Simulation summary

Task: estimate the r2SCAN+rVV10 result for CuIn3As2Se2 [Cmm2].
Answer: unit-cell volume (16 atoms) 420.5 Å³

Task: estimate the MACE-MPA-0 (machine-learned potential) result for ZrCuPdAu [#47] (remark: doubtful: it relaxed to a cell whose proportions differ from the given one's by over 8%).
Answer: volume of the unit cell (Z = 1) 67.40 Å³ and volume per atom 16.85 Å³

Task: estimate the PBEsol result for PbCdSSe [#25].
Answer: volume of the unit cell (Z = 1) 101.1 Å³

Q: What does HSE06 give for CaCrF$_5$ [#15]?
A: The cell volume V is 401.6 Å³ and the number of atoms in the cell is 28.

Q: What does PBE give for Pb$_2$ZrHfO$_6$ [#123]?
A: The unit-cell volume (10 atoms) is 145.7 Å³.

Task: estimate the PBEsol result for CsKNa$_2$Te$_2$ [#164].
Answer: cell volume V 218.7 Å³ and number of atoms in the cell 6

Task: estimate the r2SCAN+U result for Li$_3$Fe$_2$O$_6$ [#12].
Answer: unit cell volume (Z = 2) 199.5 Å³

Q: What does HSE06 give for PdNi$_2$AuSn$_2$ [#65]?
A: The unit-cell volume is 212.4 Å³ and the number of formula units Z is 2.